Simulation summary

We ran r²SCAN on Mn₂NiGe in P4/mmm, tetragonal and found that its cell volume V is 52.32 Å³ and its number of atoms in the cell is 4.

We ran rev-vdW-DF2 on MoReSe₄ in Cm, monoclinic and found that its volume of the unit cell is 244.0 Å³ and its number of formula units Z is 2.

We ran r²SCAN on cubic perovskite SrTaO₃ and found that its conventional cell volume (Z = 1) is 65.50 Å³.

We ran r2SCAN+rVV10 on SrPo in Fm-3m and found that its volume of the conventional unit cell is 316.0 Å³, its number of atoms in the cell is 8 and its volume per atom is 39.50 Å³.

When Ti2CuGe in P4/mmm is calculated with PET-OMat-S (machine-learned potential), the volume of the unit cell is 59.62 Å³ and the number of formula units Z is 1.

We ran r²SCAN on Na₂TeO₄ in I4/mmm, tetragonal and found that its cell volume V is 179.9 Å³, its number of formula units Z is 2 and its volume per atom is 12.85 Å³.

When TiAs2O6Cl2 in P-3 is calculated with rVV10, the cell volume V is 218.4 Å³ and the number of formula units Z is 1.

We ran r²SCAN on Rb₂CuAuCl₆ in I4/mmm, tetragonal and found that its unit cell volume (20 atoms) is 530.5 Å³.

When Cs2V3Sn2Sb3 in R-3m is calculated with r2SCAN+rVV10, the unit cell volume (hexagonal axes) is 843.3 Å³ and the number of atoms in the cell is 30.

When ZnSe in Pmmn, orthorhombic is calculated with HSE06, the conventional cell volume (12 atoms) is 302.4 Å³.

We ran r2SCAN-L on BaMgO2 in P4/nmm and found that its unit cell volume is 120.1 Å³ and its number of formula units Z is 2.

When Ba2In3Ge in R-3m is calculated with HSE06, the unit cell volume (hexagonal axes) is 530.6 Å³, the number of formula units Z is 3 and the volume per atom is 29.48 Å³.